According to r²SCAN + spin-orbit coupling, MnPb₅Sb₂O₁₁ (space group #63) has a magnetic anisotropy energy density of 0.011 MJ/m³ and a MCA energy of 0.020 meV per magnetic atom.

At the r²SCAN + spin-orbit coupling level, Rh₄MnGe₂ (space group #166) shows a magnetic anisotropy energy density of 0.41 MJ/m³ and a MCA energy of 0.26 meV per magnetic atom.